With DFT-r2SCAN, we obtain for BP (space group P-6m2) a unit-cell volume (Z = 2) of 69.28 Å³.
With DFT-HSE06, we obtain for Sc2RhPd (space group Immm) a unit-cell volume of 137.7 Å³ and a number of formula units Z of 2.
Calculations on KCa6O6(O2) (space group P4/nmm, tetragonal) with r2SCAN+U yield a unit-cell volume (30 atoms) of 422.7 Å³.
With r2SCAN+rVV10, we obtain for Ga3Te2Se2 (space group C2/m, monoclinic) a unit-cell volume (Z = 2) of 332.0 Å³ and a volume per atom of 23.72 Å³.
Calculations on Rb3AuO2 (space group R-3c, rhombohedral) with SevenNet-0 (machine-learned potential) yield a unit-cell volume (hexagonal axes, Z = 6) of 956.5 Å³.
Calculations on monoclinic TiO (space group C2/m) with GFN1-xTB (tight binding) (remark: doubtful: it relaxed to a cell whose proportions differ from the given one's by over 8%) yield a unit-cell volume of 216.1 Å³ and a number of formula units Z of 10.
Calculations on pyrochlore La2Hf2O7 (space group Fd-3m) with r2SCAN+D3 yield a unit-cell volume of 1242 Å³ and a number of atoms in the cell of 88.
With PET-OMAD-S (machine-learned potential), we obtain for ZnGa4As4S (space group R3m, rhombohedral) a unit-cell volume (hexagonal axes, 30 atoms) of 662.4 Å³.
With PET-OMat-S (machine-learned potential), we obtain for MgYNi2Ga2 (space group C2/m) a unit-cell volume of 202.1 Å³ and a number of formula units Z of 2.
With DFT-PBEsol, we obtain for Hf4CoAg (space group P4/mmm, tetragonal) a unit-cell volume (Z = 1) of 110.8 Å³.
With DFT-PBEsol, we obtain for Ga3N2P (space group P3m1, trigonal) a unit-cell volume of 167.5 Å³ and a number of formula units Z of 2.
With DFT-PBEsol, we obtain for TaNbN (space group P1) a unit-cell volume of 118.3 Å³ and a number of formula units Z of 3.
Calculations on B2 CoAl with AM05 yield a unit-cell volume of 22.55 Å³, a number of formula units Z of 1 and a volume per atom of 11.27 Å³.
Calculations on MgMo2O4 (space group Fd-3m, cubic) with r2SCAN+U+rVV10 yield a unit-cell volume of 672.0 Å³, a number of atoms in the cell of 56 and a volume per atom of 12.00 Å³.
With DFT-r2SCAN, we obtain for KTa3O8 (space group P2_1/c, monoclinic) a unit-cell volume (Z = 4) of 625.0 Å³ and a volume per atom of 13.02 Å³.
Calculations on ZrRhSi (space group Pnma, orthorhombic) with DFT-r2SCAN yield a unit-cell volume (12 atoms) of 192.0 Å³.
With DFT-r2SCAN, we obtain for NiGe2 (space group Cmcm) a unit-cell volume (12 atoms) of 213.1 Å³.
Calculations on In2GaN3 (space group P-3m1, trigonal) with GFN1-xTB (tight binding) yield a unit-cell volume (Z = 1) of 78.39 Å³ and a volume per atom of 13.06 Å³.
Calculations on CoNiBeSi (space group F-43m, cubic) with DFT-r2SCAN yield a unit-cell volume (Z = 4) of 155.4 Å³.
With DFT-r2SCAN, we obtain for BaSrAuSb (space group F-43m) a unit-cell volume (16 atoms) of 529.0 Å³ and a volume per atom of 33.06 Å³.
With DFT-r2SCAN, we obtain for UIrSb (space group F-43m) a unit-cell volume of 285.2 Å³ and a number of formula units Z of 4.
With GFN1-xTB (tight binding), we obtain for wurtzite GaP (space group P6_3mc, hexagonal) a unit-cell volume of 90.13 Å³ and a number of atoms in the cell of 4.
With DFT-PBEsol, we obtain for Ni7Li3Cu2 (space group Pmm2, orthorhombic) a unit-cell volume of 129.0 Å³ and a number of atoms in the cell of 12.
Calculations on SnSiO4 (space group P63) with DFT-PBE yield a unit-cell volume of 237.8 Å³ and a number of formula units Z of 2.
With DFT-r2SCAN, we obtain for CuHfVO5 (space group C2/m) a unit-cell volume of 444.8 Å³ and a number of formula units Z of 4.
With rev-vdW-DF2, we obtain for W2S2SeTe (space group Cm, monoclinic) a unit-cell volume of 491.9 Å³ and a number of formula units Z of 4.
Calculations on Rb2MgHgI6 (space group P1, triclinic) with r2SCAN+rVV10 yield a unit-cell volume of 411.0 Å³ and a number of formula units Z of 1.
Calculations on La2CuRuO6 (space group P21/m) with DFT-r2SCAN yield a unit-cell volume of 498.8 Å³ and a number of atoms in the cell of 40.
With DFT-r2SCAN, we obtain for Ce2CuSbS5 (space group Ima2) a unit-cell volume of 763.9 Å³ and a number of formula units Z of 4.
With SCAN+rVV10, we obtain for VMnIn (space group I4mm, tetragonal) a unit-cell volume (Z = 2) of 86.33 Å³.
Calculations on Hg2SiF8 (space group C2/m) with DFT-r2SCAN yield a unit-cell volume of 293.9 Å³ and a number of formula units Z of 2.
Calculations on In4As2NSb (space group Pm, monoclinic) with PET-MAD-S 1.6 (machine-learned potential) yield a unit-cell volume of 207.5 Å³, a number of formula units Z of 1 and a volume per atom of 25.94 Å³.